First-principles data

| Crystal | Space group | System | Functional | ω at 50% κph accumulation (100 nm grains) [cm^-1] | ω at 90% κph accumulation (100 nm grains) [cm^-1] |
|---|---|---|---|---|---|
| ordered Mg0.5Zn0.5TiO3 | R3 | at 600 K | r²SCAN | 85 | 358 |
| wurtz-stannite Cu2HgSiSe4 | - | at 300 K | r²SCAN | 29 | 102 |
| CsErSiS4 | P212121 | at 300 K | r²SCAN+rVV10 | 45 | 151 |
| Hf3Ni4Bi2Sb2 | I-42m | at 300 K | r²SCAN | 56 | 121 |
| FeCrO3 | R-3 | at 600 K | r²SCAN+U | 121 | 277 |
| lanthanum oxytelluride | P63/mmc | at 600 K | r²SCAN | 71 | 121 |
| Ta2Pt3S8 | Pbam | at 300 K | r²SCAN | 72 | 146 |
| Ba3Zr2VO9 | C2/m | at 300 K | r²SCAN+U | 139 | 283 |